Simulation summary

Compound  Symmetry  Method  Elastic constant C11 [GPa]  Elastic constant C12 [GPa]  Elastic constant C13 [GPa]  Elastic constant C22 [GPa]  Elastic constant C23 [GPa]  Elastic constant C33 [GPa]
CrPd6Au5  P2/m  DFT (r2SCAN)  243  146  111  216  132  254